Calculated properties

| crystal | symmetry | theory | result |
|---|---|---|---|
| CuGe2BP4 | I-42m, #121 | HSE06+D3 | volume of the conventional unit cell (Z = 2) 261.4 Å³ |
| Ga4AlAsP4 | Imm2, #44 | HSE | cell volume V 416.5 Å³; number of formula units Z 2; volume per atom 20.82 Å³ |